GeSb2Se4 in I-4m2, No. 119 / rev-vdW-DF2 / cell volume V (14 atoms): 367.3 Å³
Nb2P3 in P-6m2, No. 187 / rev-vdW-DF2 / cell volume V: 83.76 Å³ / number of formula units Z: 1 / volume per atom: 16.75 Å³
ScCuIn2 in I4/mmm, No. 139 / DFT-r2SCAN / cell volume V: 310.4 Å³ / number of atoms in the cell: 16
SrCaTe2 in R3m, No. 160 / DFT-PBEsol / cell volume V (hexagonal axes, 12 atoms): 405.8 Å³
fluorite-type cobalt disilicide / PET-OMAD-S (machine-learned potential) / cell volume V (Z = 4): 150.0 Å³
Y2Ni8SiGe in Immm, No. 71 / PET-OMat-S (machine-learned potential) / cell volume V: 331.3 Å³ / number of atoms in the cell: 24 / volume per atom: 13.80 Å³
Ag2FeF5 in I4_1/amd, No. 141 / PBE+U / cell volume V (Z = 4): 609.3 Å³
TaNb2ZrN4 in R3m, No. 160 / PET-MAD-S 1.6 (machine-learned potential) / cell volume V (hexagonal axes, Z = 3): 267.9 Å³
La5W2O12 in C2/m, No. 12 / r²SCAN+U / cell volume V: 583.7 Å³ / number of formula units Z: 2
ZrTi4Mn in P-1 / DFT-PBEsol / cell volume V: 97.56 Å³ / number of formula units Z: 1
magnesium hafnate in R3c, No. 161 / DFT-PBEsol / cell volume V (hexagonal axes, Z = 6): 340.0 Å³ / volume per atom: 11.33 Å³
Pb2CdSTe2 in P-3m1, No. 164 / DFT-r2SCAN / cell volume V (6 atoms): 178.1 Å³
IrV3O9 in C2/c, No. 15 / r²SCAN+U / cell volume V (52 atoms): 798.7 Å³ / volume per atom: 15.36 Å³
Al3Se in R-3m, No. 166 / DFT-r2SCAN / cell volume V (hexagonal axes, 12 atoms): 230.0 Å³ / volume per atom: 19.17 Å³
Na2BiOF5 in I4mm, No. 107 / DFT-PBEsol / cell volume V: 311.2 Å³ / number of formula units Z: 2 / volume per atom: 17.29 Å³
In31CrO32 in I4mm, No. 107 / DFT-r2SCAN / cell volume V (Z = 2): 2314 Å³